A (010) slab of orthorhombic Sc4Sb3Te (Cmmm, no. 65) was studied in RPBE (remark: on the Sc2SbTe side of (010), nearest to Sc, at a higher saddle than the lowest, with the bond at 1.29 Å), where its RPBE energy of the N2 dissociation transition state relative to the gas-phase molecule and clean surface equals 2.19 eV.